Compound; Space group; Theory; Result
Tl2O3; R-3, No. 148; DFT-r2SCAN; "unit cell volume (hexagonal axes) 900.6 Å³; number of atoms in the cell 60"
MgAs2; I4_122, No. 98; DFT-r2SCAN; "volume of the unit cell 290.5 Å³; number of formula units Z 4"
LaFeIn2; Cmmm, No. 65; revPBE; "unit cell volume (16 atoms) 417.5 Å³; volume per atom 26.10 Å³"
Li3CuCl4; R3m; vdW-DF2; "unit-cell volume (hexagonal axes) 507.7 Å³; number of atoms in the cell 24"
Sc7Fe2Te2; Imm2, No. 44; DFT-r2SCAN; "unit-cell volume 481.4 Å³; number of formula units Z 2; volume per atom 21.88 Å³"
SrNp(PO4)2; Cmce, No. 64; DFT-r2SCAN; conventional cell volume (96 atoms) 1255 Å³
YZr2N3; I4/mmm, No. 139; MS-B86bl; unit-cell volume (12 atoms) 154.3 Å³
Li3YI6; R-3, No. 148; r²SCAN+rVV10; volume of the unit cell (hexagonal axes, 30 atoms) 984.6 Å³
CoCuAl; F-43m, No. 216; DFT-PBEsol; cell volume V (Z = 4) 163.2 Å³
Li2OsNbO6; R3, No. 146; DFT-r2SCAN; "unit cell volume (hexagonal axes) 307.5 Å³; number of atoms in the cell 30"
ordered CuIn0.5Ga0.5S2; I-4, No. 82; DFT-PBEsol; "unit-cell volume (16 atoms) 312.0 Å³; volume per atom 19.50 Å³"
Ti8Si2C3N; Cm, No. 8; DFT-r2SCAN; "cell volume (Z = 2) 350.9 Å³; volume per atom 12.53 Å³"
Ni2In3; P-3m1, No. 164; DFT-r2SCAN; "volume of the conventional unit cell 87.95 Å³; number of formula units Z 1"
EuZr2NbN4; P63/mmc; DFT-r2SCAN; "volume of the conventional unit cell 200.6 Å³; number of atoms in the cell 16"
Au6InGe; Fmmm, No. 69; MACE-MPA-0 (machine-learned potential); volume of the conventional unit cell (32 atoms) 610.3 Å³
α-cristobalite SiO2; P41212; DFT-PBEsol; volume of the unit cell (12 atoms) 175.6 Å³
ScMg3; P6_3/mmc, No. 194; DFT-r2SCAN; conventional cell volume (8 atoms) 182.6 Å³
YCuSTe; R-3m, No. 166; r²SCAN+rVV10; "unit cell volume (hexagonal axes, Z = 6) 582.5 Å³; volume per atom 24.27 Å³"
MgZr4Cu; P4/mmm, No. 123; DFT-r2SCAN; "conventional cell volume 127.7 Å³; number of atoms in the cell 6"
CdBeSeTe; P3m1, No. 156; DFT-PBEsol; unit-cell volume (4 atoms) 99.93 Å³
Mn8B3C; P422, No. 89; DFT-PBEsol; "volume of the unit cell 100.8 Å³; number of atoms in the cell 12"
LiBi2; I4/mmm; DFT-r2SCAN; "cell volume 159.3 Å³; number of atoms in the cell 6"
Mg2Pb3Se3S2; Imm2, No. 44; DFT-r2SCAN; "cell volume V 500.8 Å³; number of atoms in the cell 20"
C5N4; R3c, No. 161; HSE06+D3; "volume of the conventional unit cell (hexagonal axes) 809.5 Å³; number of formula units Z 6"